ordered Al₁.₅Ga₀.₅O₃ (space group Cm, monoclinic) by DFT (PBEsol) => average linear CTE at 300 K 4.556 10⁻⁶/K, thermodynamic Grüneisen parameter γ_th at 300 K 0.886, heat capacity C_p at 300 K 84.50 J/(mol K), third-law entropy at 298.15 K 67.50 J/(mol K)
Sc₂SiS (space group R-3m, rhombohedral) by DFT (r2SCAN) => vibrational entropy at 50 K 4.0 J/(mol K), vibrational entropy at 100 K 22.8 J/(mol K), vibrational entropy at 200 K 66.0 J/(mol K), vibrational entropy at 298 K 100.0 J/(mol K), vibrational entropy at 600 K 165.6 J/(mol K), vibrational entropy at 1000 K 215.6 J/(mol K)
L12 VNi₃ (space group Pm-3m, cubic) by PBEsol+DMFT => Sommerfeld coefficient 47.48 mJ/(mol K²)
Zr₂RuVN₄ (space group P3m1, trigonal) by PBEsol+DMFT => Sommerfeld coefficient 18.840 mJ/(mol K²)
Al₇Ni₂₆Zr₆₇ amorphous alloy by DFT (r2SCAN) (remark: a learned potential made the glass) => S_vib(300 K) 4.47 k_B per atom, zero-point vibrational energy 27.3 meV/atom
SrCoRhAs₂ (space group I-4m2, tetragonal) by DFT (r2SCAN) => energy above the hull (EAH) 7 meV/atom, cohesive energy E_c 4.29 eV/atom, density of states at the Fermi level 0.43 per eV per atom, bare Sommerfeld coefficient 5.00 mJ/(mol K²), density 6.84 g/cm3
Ag2Zn2Fe(PO4)3 (space group Cc), element: Ag by harmonic phonons (r²SCAN+U, with PBEsol+U's Born charges) => r2SCAN+U top-to-bottom frequency ratio of the first phonon gap (1 if gapless) 1.03, zero-point energy (r2SCAN+U) 80.4 meV/atom, S_vib (298 K, r2SCAN+U) 400 J/(mol K), r2SCAN+U harmonic constant-volume heat capacity at 298 K 348 J/(mol K), average vibrational frequency of Ag atoms (r2SCAN+U) 79 cm⁻¹, average force constant of silver (r²SCAN+U) 55 N/m
NiPtO₄ (space group Cmmm, orthorhombic) by r²SCAN+U => energy above the hull (EAH) 41 meV/atom, density of states at the Fermi level 0.11 per eV per atom, bare Sommerfeld coefficient 1.56 mJ/(mol K²), density 8.42 g/cm3, DFT+SOC formation energy -0.756 eV/atom